First-principles data

r2SCAN meta-GGA gives orthorhombic barium thorium neptunium nitride BaTh2NpN5 (Immm) an energy offset ΔE to the next same-spin valence band of 1.12 eV.
r2SCAN+U gives LiMoO(PO4) (P-1) a calculated density of 3.86 g/cm³ and a signed distance to the hull of all other phases (positive above) of 0 meV atom⁻¹.
r2SCAN+rVV10 gives Ca3Te2S (P-3m1) a formation enthalpy of -2.07 eV atom⁻¹.
r2SCAN meta-GGA predicts that rhombohedral Mg$_3$Y$_2$O$_6$ (R3m) (remark: doubtful) has a m$_e$* of 0.69 m₀.
r2SCAN meta-GGA predicts that GdNiIn2 (Cmcm) (remark: metallic, and in good metals electrons carry most of the heat) has a B/G of 2.11, a longitudinal wave velocity of 3.98 km/s, a transverse acoustic velocity of 2.14 km/s, an average speed of sound of 2.39 km/s, a θ$_D$ of 259 K and a glass limit of κ$_{lat}$ of 0.61 W m-1 K-1.
r2SCAN+rVV10 gives monoclinic Ca$_2$LaInSe$_4$ (P2/m) a mean onsite force constant of the calcium atoms of 69 N/m, a mean onsite force constant of the lanthanum atoms of 100 N/m, a mean onsite force constant of the indium atoms of 41 N/m and a mean onsite force constant of the selenium atoms of 67 N/m.
r2SCAN meta-GGA predicts that the (101) surface plane of tetragonal BaMg$_2$InGa (I4mm) (Mg termination above Ga) has a work function Φ of 3.78 eV.
r2SCAN meta-GGA gives hexagonal Zr$_2$Zn$_2$InAl (P$\bar{6}$m2) a n(Zr 4d) per atom summed over filled states of 3.4, a mean energy of the filled zirconium 4d states measured from the Fermi level of -1.93 eV, a n(Zn 3d) per atom summed over filled states of 9.9, a mean energy of the filled zinc 3d states measured from the Fermi level of -7.62 eV, a n(In 5s) per atom summed over filled states of 1.2 and a mean energy of the filled indium 5s states measured from the Fermi level of -6.64 eV.
r2SCAN meta-GGA predicts that rhombohedral Sr$_2$Rh$_3$Ir (R$\bar{3}$m) has a plasma frequency of 4.20 eV, a root-mean-square Fermi velocity of 4.10 ×10⁵ m/s, a resistivity–mean free path product (ρλ) of 13.2 ×10⁻¹⁶ Ω m², a smallest principal plasma frequency of 4.04 eV, a largest principal value of ω$_p$ of 4.52 eV and a ρ$_{0λ}$ along the best axis of 11.6 ×10⁻¹⁶ Ω m².
r2SCAN meta-GGA predicts that tetragonal SrGa$_2$B$_2$N (I4/mmm) has a formation enthalpy of -0.41 eV atom⁻¹.
DFT (PBEsol) predicts that rhombohedral MgCd$_3$S$_2$Se$_2$ (R3m) has a calculated smallest direct gap of 0.816 eV.
HSE06 + SOC gives electrons in NaCdAs (Pnma) a (S²σ/τ)_max at T = 600 K subject to abs(S) ≥ 100 μV/K of 1.7 ×10¹⁰ W/(m K² s) and a (S²σ/τ)_max at T = 900 K subject to abs(S) ≥ 100 μV/K of 3.5 ×10¹⁰ W/(m K² s).
r2SCAN meta-GGA predicts that hexagonal Lu$_3$Rh$_9$Sn$_3$Si$_2$ (P$\bar{6}$2m) has a worst-axis resistivity scaling figure of merit ρ$_0$ × λ of 88.5 ×10⁻¹⁶ Ω m².
r2SCAN+rVV10 shifted to the HSE06 gap predicts that tetragonal ordered BaTe$_{0.5}$Se$_{0.5}$ (P4/mmm) has a refractive index in the long-wavelength limit of 2.27, a high-frequency relative permittivity of 5.14, an index of refraction at 589 nm of 2.45, a zero-frequency electronic birefringence Δn(0) of 0.005, a birefringence at a wavelength of 589 nm of 0.011 and an E$_{onset}$ (direct absorption, α = 1/μm) of 2.76 eV.
r2SCAN+U predicts that trigonal Fe$_2$ScF$_9$ (P$\bar{3}$m1) has a compression modulus of 109 GPa.
DFT (PBEsol) predicts that A15 trivanadium silicide (-3% [110] uniaxial strain, lateral dimensions fixed) has a calculated electronic band gap of 0.00 eV. Experiment gives unstrained V3Si (Pm-3n) a band gap of 0 eV (a metal, no gap).